DFT results

Formula & Space group & Method & Result \\
\hline
Bi$_{2}$TeS$_{5}$ & Cmcm, No. 63 & HSE06 with spin–orbit coupling & undoped Seebeck coefficient (300 K) -489 μV/K; undoped Seebeck coefficient (600 K) -326 μV/K; undoped Seebeck coefficient (900 K) -247 μV/K \\
Tl$_{7}$S$_{5}$ & C2/m, No. 12 & r2SCAN & magnetic moment 0.0 μB per atom \\